DFT results

We ran r2SCAN + spin-orbit coupling on SnRhSbO6 (P42nm, no. 102) (remark: The undoped crystal's own electrons and holes change the coefficient by 10 μV/K or more up to 10¹⁸ per cm³ at 900 K, and the second set's often at heavier doping and lower temperature too. Those values hang on the gap, and on giving electrons and holes the same relaxation time. r2SCAN usually makes a gap too narrow. HSE06 gives these bands a gap of 2.65 eV; The holes are so heavy that they may hop rather than move in bands, which the calculation assumes) and found that its thermoelectric power of the undoped crystal parallel to the a axis at 900 K is -722 μV K⁻¹ and its Seebeck coefficient along c at zero doping and T = 900 K is -720 μV K⁻¹. We ran HSE06 hybrid DFT on Ce2CsBr7 (Pnma, no. 62) and found that its magnitude of the largest Ce magnetic moment within atomic spheres is 0.99 μB. When GaAuRh2 (P4/mmm, no. 123) is calculated with r2SCAN meta-GGA, the V/N is 14.7 Å3/atom. We ran HSE06 hybrid DFT on LaPd5InP2 (P4/mmm) and found that its calculated electronic band gap is 0.00 eV. We ran a fit to the RPA's screening (on r2SCAN's bands) on Pb2Rb2Se3 (C2/c, no. 15) and found that its screening wavenumber is 1.11 Å⁻¹. We ran r2SCAN+rVV10 on the (2 1 1) face of P4S3 (Pnma, no. 62) and found that its surface energy γ is 0.15 J m-2. When P substituting for Sb in Ca6PdSb2 (P-62m) (1 in 6) is calculated with MACE-MPA-0 (machine-learned potential), the energy of substitution is 0.14 eV. When MnKRb2F6 (I4/m, no. 87) is calculated with r2SCAN+U, the net magnetization is 0.40 Bohr magnetons per atom. We ran HSE06 hybrid DFT on Lu2EuS3 (P-3m1, no. 164) and found that its calculated electronic band gap is 0.00 eV. When Pt3WMg2 (P4/mmm, no. 123) is calculated with DFT (PBEsol), the V/N is 15.3 Å3/atom. We ran r2SCAN+rVV10 on SrTl2NaBr5 (Cmc21, no. 36) and found that its magnitude of the Sr quadrupole coupling constant is 15.5 MHz and its Sr NQR frequency ν_NQR (highest line) is 2.57 MHz. We ran r2SCAN meta-GGA on OsPuB2 (Pnma, no. 62) and found that its density of states at the Fermi energy is 0.43 per eV per atom. When C10H14B2CdCl4N2O4 (P-1, no. 2) is calculated with r2SCAN+rVV10, the average electron effective mass is 33.00 m_0. We ran r2SCAN meta-GGA on CuPt7 (Fm-3m, no. 225) and found that its superconducting energy gap is 0.084 meV, its London penetration length is 32 nm, its coherence length is 850 nm, its phonon-enhanced Sommerfeld coefficient is 34 mJ/(K² mol of formula units), its N(EF) for both spins is 1.24 per eV per atom and its free-carrier plasma frequency is 7.3 eV. We ran HSE06+D3 on CClN (Imm2, no. 44) and found that its calculated smallest direct gap is 7.293 eV and its harmonic mean of the directional hole effective masses is 1.659 m_0. We ran r2SCAN meta-GGA on SrPdPt3B (P6/mmm) and found that its Sr 4d contribution to N(EF) in states per eV per Sr atom is 0.16, its Pd 4d contribution to N(EF) in states per eV per Pd atom is 0.46, its Pt 5d contribution to N(EF) in states per eV per Pt atom is 0.35 and its B 2p contribution to N(EF) in states per eV per B atom is 0.20.